Simulation summary

With DFT-r2SCAN, we obtain for the (101) surface of Sc3Se2S2 (C2/m) an electron work function of 3.7 eV. With DFT-r2SCAN, we obtain for MgMnZrS4 (Imma, #74) a Mg-site Vzz of -0.67 ×10²¹ V/m², a η of the EFG at Mg of 0.85, an unsigned quadrupole coupling constant (QCC) of Mg of 3.22 MHz, a highest Mg NQR frequency of 0.873 MHz, a Mn-site Vzz of 2.89 ×10²¹ V/m² and a η of the EFG at Mn of 0.13. Calculations on LiTlBr4 (P21/c) with r2SCAN+rVV10 yield a magnetic moment per atom of 0.0 μB per atom. Calculations on the (11-1) facet of YWN3 (C2/c, #15) (outermost layer W, subsurface YN) with DFT-r2SCAN yield a computed surface band gap of 0.31 eV. With r2SCAN+rVV10 with HSE06 band edges, we obtain for a cubic boron nitride (110)/tetragonal palladium sulfide (101) junction a band offset VBM(BN) − VBM(PdS) of -1.34 eV and a band offset CBM(BN) − CBM(PdS) of 3.57 eV. Calculations on YZr2Zn9 (R-3m) with DFT-r2SCAN yield a log-log slope of magnetic moment versus volume of 0.32 and a bulk modulus B of 103 GPa. With DFT-r2SCAN, we obtain for buetschliite (K2Ca(CO3)2) a η of the EFG at C of 0.00, an O-site Vzz of 12.3 ×10²¹ V/m², a η of the EFG at O of 0.99, an unsigned quadrupole coupling constant (QCC) of O of 7.60 MHz and a highest O NQR frequency of 2.01 MHz. Calculations on Fe3InSnS2 (R-3m, #166) with DFT-r2SCAN yield an orbital-resolved DOS at EF for Fe 3d (eV⁻¹ per Fe atom) of 0.47, an orbital-resolved DOS at EF for In 5s (eV⁻¹ per In atom) of 0.17, an orbital-resolved DOS at EF for In 5p (eV⁻¹ per In atom) of 0.11, an orbital-resolved DOS at EF for Sn 5s (eV⁻¹ per Sn atom) of 0.049, an orbital-resolved DOS at EF for Sn 5p (eV⁻¹ per Sn atom) of 0.17 and an orbital-resolved DOS at EF for S 3p (eV⁻¹ per S atom) of 0.16. With r2SCAN with HSE06 band edges, we obtain for a N substitutional on O in scheelite-type strontium molybdate(VI) (remark: further charges may be stable) a zero-phonon energy for electron capture at a centre of charge 0 of 2.79 eV, a relaxation energy for electron capture in charge state 0 of 0.90 eV, a mean phonon energy ħω for electron capture at q = 0 of 74 meV, a Huang–Rhys factor (lower bound) for electron capture in the 0 charge state of 12.2 and a luminescence peak if a centre of charge 0 captures an electron radiatively of 1.89 eV. Calculations on the (100) facet of La3NOS2 (C2/m, #12) (7.8 Å film) with HISS+SOC (remark: doubtful: it includes the strain energy of another functional's geometry) yield a γ_surf of 1.3 J/m2. Calculations on Ba2NdNbO6 (Fm-3m) with DFT-r2SCAN (remark: 4f levels left out) yield an energy above the hull (EAH) of 17 meV per atom and a density of 6.28 g/cc. As measured, Ba2NdNbO6 (Fm-3m) has a density of 6.534 g/cm³. Calculations on BaHg (Pm-3m, #221) with DFT-PBEsol yield an atomic volume of 34 Å³/atom. Calculations on a neutral Ir vacancy in IrB3 (P63/mmc) (32-atom cell, Ir-rich) with DFT-r2SCAN yield an E_f of 0.3 eV. With r2SCAN+rVV10, we obtain for Cs2Ho2HfTe6 (C2/m, #12) a density-of-states mass of conduction electrons of 0.93 m_e, a NC (300 K) of 2.2e+19 cm⁻³, an energy separation to the next conduction band of 0.23 eV, an effective mass of a hole (m*h) of 0.46 m_e, a density-of-states mass md* for holes of 1.2 m_e and a Nv at 300 K of 3.2e+19 cm⁻³. With r2SCAN+rVV10, we obtain for 62.1SiO2–24.2La2O3–13.7ZrO2 glass (mol%) (remark: a learned potential made the glass) a harmonic vibrational heat capacity per unit mass at 500 K of 0.555 J g⁻¹ K⁻¹ and a harmonic vibrational heat capacity per unit mass at 600 K of 0.580 J g⁻¹ K⁻¹. Calculations on MgGa2 on GaN(000-1) with r2SCAN with HSE06 band edges (remark: this method failed its lab check) yield an n-type barrier height of 0.43 eV and a p-type barrier height of 2.72 eV.